Crystal	Symmetry	Theory	Remark	Result
KNaMgO2	C2/c	r2SCAN	-	total magnetic moment per formula unit 0.00 μB
hexagonal AuNbS2	P6_3/mmc, no. 194	r2SCAN	-	magnetic moment per formula unit 0.00 μB
LiNbO3-type lead nickelate	-	r2SCAN+U+rVV10	-	total spin moment per formula unit 0.00 μB
cubic K2TaWO6	Fm-3m, no. 225	r2SCAN	-	net magnetic moment 0.00 μB per formula unit
Mn5AsTe4	R-3m	r2SCAN	-	magnetic moment per formula unit 4.05 μB
orthorhombic CoC4N2H4Br2	Cmmm, no. 65	HSE06	another spin order may be lower	net magnetic moment 1.00 μB per formula unit
CsPr3Ru4Ir4Si8	P4/mmm	r2SCAN	4f moments left out	net magnetic moment 0.00 μB/formula unit
TiTa2V6	I41/amd	PBE	-	total magnetic moment per formula unit 0.00 μB
tetragonal Sr2OTe	P4/nmm, no. 129	r2SCAN	-	total spin moment 0.00 μB per formula unit
tetragonal Ca3YRu4Ge2Si2	P4mm, no. 99	r2SCAN	-	total spin moment 0.00 μB per formula unit
hexagonal MoCrP2	P-6m2, no. 187	r2SCAN	-	magnetic moment per formula unit 0.00 μB
tetragonal TiAgCo2	P4/mmm, no. 123	WC	another spin order may be lower	net magnetic moment 0.82 μB per formula unit
hexagonal Zr9W3MoCo	P6_3/mmc, no. 194	PBE	-	magnetic moment 0.00 μB/formula unit
tetragonal ThAu2Al2	I4/mmm, no. 139	r2SCAN	-	net magnetic moment 0.00 μB/formula unit
hexagonal SrNi4C	P6/mmm, no. 191	r2SCAN	-	total magnetic moment 0.00 μB per formula unit
monoclinic ScZr5N6	C2/m, no. 12	r2SCAN	-	net moment 0.00 μB/formula unit
Pd3Bi2Te2	P3m1	vdW-DF-cx	-	total spin moment per formula unit 0.00 μB
SrPd5	P6/mmm	r2SCAN	-	magnetic moment per formula unit 0.00 μB
tetragonal Hf2CrRh	P4/mmm, no. 123	PBEsol	-	total magnetic moment 0.83 μB/formula unit
monoclinic lithium hexafluorogallate (Li3GaF6)	Cm, no. 8	r2SCAN	-	net moment per formula unit 0.00 μB
ZnAl2Te4	I-4	r2SCAN+rVV10	-	magnetic moment 0.00 μB per formula unit
YHSe	P-6m2	r2SCAN	-	total magnetic moment 0.00 μB per formula unit
monoclinic Na4CaMo2S6	C2, no. 5	r2SCAN	-	magnetic moment 0.00 μB per formula unit
rhombohedral K4Cr4Te7Se	R3m, no. 160	r2SCAN+rVV10	the magnetic order is undecided	total magnetic moment 12.0 μB per formula unit